At the HSE06 level, a C–C defect pair (C(O)–C(Al)) in α-Al2O3 (space group R-3c) (remark: the host may rearrange around C_Al–C_O(+7); C_Al–C_O(+7) may not be converged; C_Al–C_O(+5) may not be converged; the host may rearrange around C_Al–C_O(+5); a level of C_Al–C_O may be missing) shows an E(+5/+7) - E_VBM of 0.03 eV and an E_CBM - E(+5/+7) of 8.07 eV. At the r²SCAN level, Mg31O32Zn (space group Pm-3m) shows a principal component of the electric field gradient at the zinc site of 0.00 ×10²¹ V/m². According to r²SCAN, Ba3O6Sb2(011) (space group P-1) (terminated by Sb over Ba) has a change in distance of the outermost Sb atoms from the slab midplane on relaxation of -0.05 Å. At the r²SCAN level, NbO4Sc (space group Pnc2) (remark: without LO-TO splitting) shows a highest optical phonon frequency at Γ of 844 cm-1. According to r2SCAN+rVV10 shifted to the HSE06 gap, OsBr5 (space group P-1) has a refractive index n at 24° from [100] (λ = 589 nm) of 3.05, a n at 589 nm along the indicatrix axis 28° from the crystallographic c axis of 2.70 and an index of refraction at 589 nm along a principal axis tilted 50° from b of 2.94. According to r²SCAN, AgBr6Cl2Pb3 (space group C2/m) has a mean local plus induced spin moment per Ag atom of 0.85 μB. At the r²SCAN level, GaH4Na (space group Cmcm) shows a number of electrons in occupied 4s states per Ga atom of 0.9, a VBM-referenced center of mass of the occupied Ga 4s partial DOS of -5.52 eV, a number of electrons in occupied 4p states per Ga atom of 2.1, a VBM-referenced center of mass of the occupied Ga 4p partial DOS of -1.00 eV, a number of electrons in occupied 1s states per H atom of 1.2 and a VBM-referenced center of mass of the occupied H 1s partial DOS of -1.62 eV. According to HSE06, AgCu2O7Sr2Y (space group Ima2) has a calculated band gap Eg of 0.0 eV.